Simulation summary

According to DFT (r2SCAN), Ba₂AlOsO₆ (space group Fm-3m) has an unsigned on-site spin magnetic moment (Os, w/ SOC) of 1.26 Bohr magnetons.
At the r²SCAN+U level, Tl₃Ni₂PaO₆ (space group C2/m) shows an unsigned on-site spin magnetic moment (Ni, w/ SOC) of 1.69 Bohr magnetons.
At the r²SCAN+rVV10 level, C₃H₇O₈Yb (space group P-1) shows an unsigned on-site spin magnetic moment (Yb, w/ SOC) of 0.87 Bohr magnetons and a total spin moment (SOC included) of 0.92 μB per formula unit.
At the r²SCAN+U+rVV10 level, GeVI4 (space group C2/m) shows an unsigned on-site spin magnetic moment (V, w/ SOC) of 2.70 Bohr magnetons and a total spin moment (SOC included) of 3.00 μB per formula unit.
At the DFT (r2SCAN) level, FeIrAs₆ (space group C2/m) shows an unsigned on-site spin magnetic moment (Fe, w/ SOC) of 1.23 Bohr magnetons.
At the DFT (r2SCAN) level, TlRu2O8 (space group C2/m) shows an unsigned on-site spin magnetic moment (Ru, w/ SOC) of 0.20 Bohr magnetons and a total spin moment (SOC included) of 0.99 μB per formula unit.
According to DFT (r2SCAN), Rb₂NpO₅ (space group P4/mmm) has an unsigned on-site spin magnetic moment (O, w/ SOC) of 0.00 Bohr magnetons.
According to DFT (r2SCAN), PtCrSnO₆ (space group P4₂nm) has an unsigned on-site spin magnetic moment (Cr, w/ SOC) of 1.86 Bohr magnetons and a total spin moment (SOC included) of 2.01 μB per formula unit.
According to DFT (r2SCAN), FrK₂PtO₂ (space group Pnnm) has an unsigned on-site spin magnetic moment (Pt, w/ SOC) of 0.33 Bohr magnetons, an unsigned on-site spin magnetic moment (O, w/ SOC) of 0.18 Bohr magnetons and a total spin moment (SOC included) of 0.84 μB per formula unit.
At the r²SCAN+U level, TlCoGaF6 (space group C2) shows an unsigned on-site spin magnetic moment (Co, w/ SOC) of 2.65 Bohr magnetons and a total spin moment (SOC included) of 3.00 μB per formula unit.
At the r²SCAN+rVV10 level, TlPdPuSe₃ (space group Cmcm) shows an unsigned on-site spin magnetic moment (Pd, w/ SOC) of 0.24 Bohr magnetons, an unsigned on-site spin magnetic moment (Pu, w/ SOC) of 4.01 Bohr magnetons and an unsigned on-site spin magnetic moment (Se, w/ SOC) of 0.13 Bohr magnetons.
At the DFT (r2SCAN) level, NpAsSe (space group P2₁/m) shows an unsigned on-site spin magnetic moment (Np, w/ SOC) of 3.52 Bohr magnetons.